Calculations on CrCu₄Se₅ [No. 166] with r2SCAN+rVV10 (remark: the magnetic order is undecided) yield a size of the spin polarisation at Fermi level of 12 % and a lead of parallel spins over the best other order of 1 meV per magnetic atom.
With r2SCAN, we obtain for U4Os7Si6 [I4/mmm] (remark: the magnetic order is undecided) a size of the spin polarisation at Fermi level of 10 %.